Computed values

Crystal & Space group & Case & Theory & Remark & Result \\
\hline
Ga3AlN2P2 & P3m1 & -0.75% uniaxial strain along [11-20] & PBEsol & - & mean transverse strain 0.221 % \\
Li6SbAs & P4/mmm & 1 + 1 superlattice & LDA & - & hole mass (harmonic mean over directions) 0.304 m_e \\
Fe2Ge3 & P-4c2 & - & BEEF-vdW & - & net moment 0.00 μB/atom \\
K$_4$RuN$_6$O$_{12}$ & R$\bar{3}$, No. 148 & point defect V$_{\mathrm{K}}^{0}$ (site 1 of 2), 46-site supercell, all Δμ = 0 relative to the elemental phases & PBEsol & doubtful & defect formation energy 4.60 eV \\
Ac2ZrN2S2 & I4/mmm & - & r2SCAN & - & energy of formation -2.15 eV/atom \\
Cu2GaAlSeS3 & P1 & - & Boltzmann equation in r²SCAN & - & share of the lattice thermal conductivity that is tunnelling between modes at 300 K by the Boltzmann equation in r2SCAN 1.46 %; ratio of the best direction's lattice thermal conductivity to the worst's at 300 K by the Boltzmann equation in r2SCAN 1.11; lattice thermal conductivity in its worst direction at 300 K by the Boltzmann equation in r2SCAN 6.88 W/(m K); mean width of the phonons, as a share of their frequency, at 300 K by the Boltzmann equation in r2SCAN 2.76 %; mean lattice thermal conductivity at 300 K by the Boltzmann equation in r2SCAN 7.25 W/(m K) \\
CaScGa$_3$ & Cmcm, No. 63 & - & r2SCAN & - & volume 21.1 Å³/atom \\
Mo2C & Pbcn & (111) surface, ending in Mo over Mo, Mo and 2 C & r2SCAN & - & tensile surface stress averaged over directions 2.0 N/m \\
L12 MnPt3 & Pm-3m & (110) surface, ending in 2 Pt over MnPt & r2SCAN & - & work function 4.96 eV \\
Ta$_4$BAs & P4/mcc, No. 124 & - & r2SCAN & - & elastic constant (C11) 403 GPa; elastic constant (C12) 135 GPa; elastic constant (C13) 165 GPa; elastic constant (C33) 345 GPa; elastic constant (C44) 118 GPa; elastic constant (C66) 148 GPa \\
Ag$_2$BeGeS$_4$ & I$\bar{4}$, No. 82 & point defect V$_{\mathrm{S}}$ & r²SCAN with HSE06 band edges & - & emission width at 300 K (electron capture at charge +2) 0.46 eV \\
CuGa$_3$P$_2$S$_2$(001) surface & P$\bar{4}$m2, No. 115 & - & r²SCAN+rVV10 & may be polar & surface energy 1.41 J/m2 \\